Calculated properties

According to r²SCAN+U, FeTiO3 [Cc] has a lowest zone-center optical phonon frequency of 170 cm-1.